First-principles data

crystal & space group & method & remark & total spin moment [μB/formula unit] \\
\hline
orthorhombic PbVNi2 & Cmcm, no. 63 & r²SCAN & - & 0.00 \\
SrCuFeB2 & I-4m2 & HISS & another spin order may be lower & 2.41 \\
orthorhombic LiK3Si4 & Pnma, no. 62 & r²SCAN & - & 0.00 \\
tetragonal MnNa2GeS4 & I-4, no. 82 & r2SCAN+rVV10 & - & 0.00 \\
Pt2IrTeSe5 & Cm & r²SCAN & - & 0.00 \\
tetragonal NiPd4Fe3 & I4/mmm, no. 139 & mBEEF & another spin order may be lower & 11.74 \\
tetragonal SrNaP & P4/nmm, no. 129 & r²SCAN & - & 0.00 \\
Fe2Al4O9 & P-3c1 & r2SCAN+U & - & 0.00 \\
orthorhombic PtNbB & Cmcm, no. 63 & r²SCAN & - & 0.00 \\
Na2SiO3 & Cmc21 & r²SCAN & - & 0.00 \\
cubic Zn4P6N12Te & I-43m, no. 217 & r²SCAN & - & 0.00 \\
orthorhombic Re2WB & Pnma, no. 62 & r²SCAN & - & 0.00 \\
tetragonal VZrN2 & P4/mmm, no. 123 & HSEsol & doubtful; another spin order may be lower & 2.08 \\
rhombohedral Ta2Ti5Be3N9 & R3m, no. 160 & r²SCAN & - & 0.00 \\
orthorhombic Pd7Pt2Fe2Mn & Pmm2, no. 25 & PBE & another spin order may be lower & 13.16 \\
rhombohedral iron(III) fluoride & R-3c, no. 167 & LDA & - & 0.00 \\